Cd2GeSiP4 (I-4) by PBEsol -> volume of the unit cell 344.0 Å³, number of formula units Z 2, volume per atom 21.50 Å³
LiAgTe (F$\bar{4}$3m) by HSE06 -> volume of the unit cell (12 atoms) 287.7 Å³
TiNb$_2$Si$_6$ (C222) by PBE -> unit-cell volume (18 atoms) 262.3 Å³
LiNbO3-type magnesium metasilicate by PBEsol -> volume of the conventional unit cell (hexagonal axes) 257.3 Å³, number of atoms in the cell 30
NaOsO3 (R-3c) by r2SCAN -> unit-cell volume (hexagonal axes, 30 atoms) 327.3 Å³, volume per atom 10.91 Å³
LiBeAs (P4/nmm) by r2SCAN -> volume of the unit cell (Z = 2) 86.88 Å³, volume per atom 14.48 Å³
CGe2Si5 (I-42m) by LDA -> unit cell volume (Z = 2) 273.4 Å³
Sr$_2$Pb (P6$_3$/mmc) by r2SCAN -> cell volume (Z = 2) 223.1 Å³
La$_2$IrO$_6$ (P4$_2$/mnm) by r2SCAN -> conventional cell volume (18 atoms) 277.0 Å³
KSrLaWO$_6$ (F$\bar{4}$3m) by PET-OMat-S (machine-learned potential) -> volume of the conventional unit cell (Z = 4) 641.5 Å³
CdZnO2 (P3m1) by PBE -> conventional cell volume 117.2 Å³, number of formula units Z 2, volume per atom 14.64 Å³
YZrGe (I4/mmm) by r2SCAN -> conventional cell volume (Z = 4) 275.6 Å³